Bi1 Nb3 O9 (P2$_{1}$/m) by HSE06 hybrid DFT => theoretical band gap 3.44 eV
Ag2 Np1 Se3 (P31m) by r²SCAN+rVV10 => largest magnetic moment from the spin density integrated over an atomic sphere 3.08 Bohr magnetons, relative energy of the lowest-lying non-altermagnetic spin structure (lowest altermagnet taken as zero) -3.7 meV per magnetic atom